With r2SCAN, we obtain for Co4ZnGa11 (No. 10) a unit cell volume (Z = 1) of 243.7 Å³.
With LDA, we obtain for Ti2FeN (No. 166) a unit cell volume (hexagonal axes) of 131.8 Å³, a number of atoms in the cell of 12 and a volume per atom of 10.99 Å³.
With r²SCAN+U, we obtain for ZnNi4O8 (No. 166) a unit cell volume (hexagonal axes, 39 atoms) of 410.3 Å³.
Calculations on ScTaNi4Ga2 (No. 187) with MACE-MPA-0 (machine-learned potential) yield a unit cell volume of 112.8 Å³ and a number of formula units Z of 1.
With MACE-MPA-0 (machine-learned potential), we obtain for LaScNiO4 (I4mm) a unit cell volume (14 atoms) of 172.1 Å³.
Calculations on CuBe2GaSe4 (No. 121) with HSE06 yield a unit cell volume of 311.4 Å³, a number of atoms in the cell of 16 and a volume per atom of 19.46 Å³.
With PBEsol, we obtain for GeBiTe3 (C2/m) a unit cell volume (20 atoms) of 599.5 Å³.
Calculations on Mo2ZrVSe8 (Pmm2) with r²SCAN+D3(BJ) yield a unit cell volume (Z = 1) of 257.2 Å³ and a volume per atom of 21.44 Å³.